Simulation summary

At the r2SCAN meta-GGA level, Ir2VTa5 in P-4m2 shows a unit-cell volume of 131.5 Å³, a number of atoms in the cell of 8 and a volume per atom of 16.44 Å³.
At the PET-OMAD-S+D3(BJ) (machine-learned potential) level, Cd2SeTe in R3m shows a conventional cell volume (hexagonal axes) of 360.4 Å³ and a number of formula units Z of 3.
At the r2SCAN meta-GGA level, TaGeSi in P4/mmm shows a unit cell volume (6 atoms) of 91.74 Å³ and a volume per atom of 15.29 Å³.
At the DFT-LDA level, HfSc3Si8 in Pmm2 shows a unit-cell volume (Z = 1) of 188.4 Å³.
According to PET-OMat-S (machine-learned potential), manganese sulfide (MnS) in I-4m2 (remark: doubtful) has a unit cell volume (Z = 2) of 90.44 Å³.
According to DFT (PBEsol), Pd3Hf2P3 in Pnma has a cell volume (32 atoms) of 504.0 Å³.
According to HSE12+SOC, Cu2Sr2PAs in P-6m2 has a cell volume V of 130.2 Å³ and a number of formula units Z of 1.
According to DFT (PBEsol), chalcopyrite MgSiSb2 has a volume of the conventional unit cell of 477.7 Å³, a number of formula units Z of 4 and a volume per atom of 29.86 Å³.
At the MS1 level, TlNa2AsO4 in I-42m shows a unit cell volume (16 atoms) of 253.8 Å³.
According to PET-OMAD-S (machine-learned potential), BaSe3 in Cmcm has a cell volume of 519.8 Å³ and a number of formula units Z of 4.
At the r2SCAN meta-GGA level, Bi2Mg2Sr in P-3m1 shows a unit cell volume (Z = 1) of 160.5 Å³.
At the r2SCAN+rVV10 level, RbGdCl4 in P-1 shows a unit cell volume (Z = 2) of 341.2 Å³.
At the HSE06 hybrid DFT level, ScZrCo2 in Fm-3m shows a cell volume V (Z = 4) of 265.9 Å³.
According to r2SCAN meta-GGA, Lu4O5 in C2/m has a cell volume V (36 atoms) of 525.2 Å³.
At the DFT (PBEsol) level, SnBi4S4 in C2/m shows a cell volume (18 atoms) of 526.6 Å³.
At the HSEsol level, WO3 in Pbcn shows a cell volume (Z = 8) of 429.8 Å³.
According to r2SCAN meta-GGA, LuY2N3 in Imm2 has a cell volume V of 212.4 Å³ and a number of atoms in the cell of 12.
According to DFT (PBEsol), ZnSnMgO3 in P3m1 has a cell volume V (Z = 2) of 170.3 Å³ and a volume per atom of 14.20 Å³.
According to SevenNet-0+D3(BJ) (machine-learned potential), orthorhombic dicalcium silicide has a unit cell volume of 315.3 Å³ and a number of atoms in the cell of 12.
According to DFT-LDA, Ni2UP2 in I4/mmm has a unit cell volume (Z = 2) of 132.5 Å³ and a volume per atom of 13.25 Å³.
According to HSE06 hybrid DFT, CdKSbBrCl5 in P1 has a volume of the conventional unit cell (9 atoms) of 293.8 Å³.
According to PET-OMat-S (machine-learned potential), Al2Ni4Ru2C in P4/mmm has a unit cell volume (Z = 1) of 105.8 Å³.
At the r2SCAN+U level, InFe2Ba3O8 in P-3m1 shows a conventional cell volume of 222.2 Å³, a number of atoms in the cell of 14 and a volume per atom of 15.87 Å³.
At the r2SCAN+rVV10 level, Zr2AlSe6 in P1 shows a unit cell volume of 471.2 Å³ and a number of formula units Z of 2.
At the DFT (PBEsol) level, Co2Ir3 in R-3m shows a conventional cell volume (hexagonal axes, 15 atoms) of 191.7 Å³ and a volume per atom of 12.78 Å³.
According to SevenNet-0 (machine-learned potential), NbSi4C5 in I-4m2 has a unit cell volume of 223.8 Å³, a number of formula units Z of 2 and a volume per atom of 11.19 Å³.
According to r2SCAN meta-GGA, CaTa4O11 in P6322 has a volume of the unit cell of 411.8 Å³ and a number of atoms in the cell of 32.
According to DFT (PBEsol), neodymium oxychloride (NdOCl) in Cmme has a cell volume (Z = 4) of 211.2 Å³.
According to HSE06 hybrid DFT, magnesium indium oxide (MgIn2O4) in Cmce has a volume of the conventional unit cell (Z = 4) of 345.3 Å³ and a volume per atom of 12.33 Å³.
At the rVV10 level, indium(I) bromide (InBr) in Cmcm shows a unit cell volume (8 atoms) of 264.1 Å³ and a volume per atom of 33.01 Å³.
According to HSE06 hybrid DFT, SiBrF3 in R3m has a unit cell volume (hexagonal axes, 15 atoms) of 480.1 Å³.
At the DFT (PBEsol) level, Ir in Im-3m shows a unit cell volume (2 atoms) of 29.22 Å³ and a volume per atom of 14.61 Å³.